Formula; Symmetry; System; Functional; Remark; Formation energy per atom [eV/atom]; experimental value
Ca3Pd8Au; R3m; -; r²SCAN; -; -0.58; -
Ag4TiTe3S; Cm; -; r²SCAN; -; -0.39; -
ordered Hg0.75Zn0.25S; P-43m; -; PET-OMAD-S (machine-learned potential); -; -0.34; -
PdNS2F6; Cmmm; -; SOGGA; doubtful: it includes the strain energy of another functional's geometry; -0.83; -
LaYSbC2; I4mm; -; SCAN; doubtful: it includes the strain energy of another functional's geometry; 0.21; -
ScGa2MoO6; C2/c; -; r²SCAN+U; -; -2.55; -
VTcN4H4; Pmma; -; r²SCAN+rVV10; -; -0.54; -
BaAgLiSe2; Cmme; -; GGA-PBEsol; -; -1.13; -
SnS1−xSex (x = 0.9); Pnma; random solid solution; r²SCAN+rVV10; -; -0.48; -
zircon-type ScVO4; -; -; HSE; -; -3.05; -
LaPt4Zn2Al; R-3m; -; r²SCAN; -; -0.90; -
ordered Hf0.75Zr0.25N; Cmmm; -; HSE; -; -1.79; -
Na2TlInBr4; P2/m; -; LAK; doubtful: it includes the strain energy of another functional's geometry; -1.51; -
Y4SnBi3; Pm-3m; -; r²SCAN+rVV10; -; -1.02; -
SnCdHg3S5; R3m; -; rSCAN; doubtful: it includes the strain energy of another functional's geometry; -0.30; -
Si2Se; Cmcm; -; r²SCAN+rVV10; -; -0.20; -
SrAg2GeS3Se; P2_1; -; GGA-PBEsol; -; -0.73; -
Rb2SrPuO4; P2/m; -; r²SCAN; -; -2.62; -
Ba3CrHf2O9; C2/m; -; r²SCAN+U; -; -3.34; -
CaNi3AgB; P6/mmm; -; r²SCAN; -; -0.31; -
Li4BaSb2; R-3m; -; r²SCAN+rVV10; -; -0.92; -
VS3; P-1; -; r²SCAN+D3(BJ); doubtful: it includes the strain energy of another functional's geometry; -0.82; -
Li3Cu13; Im-3m; -; r²SCAN; -; 0.00; -
NiO; Fm-3m; -; r²SCANh; -; -1.48; formation enthalpy = -240.6 kJ/mol, or -1.247 eV/atom (298 K, composition NiO1.005)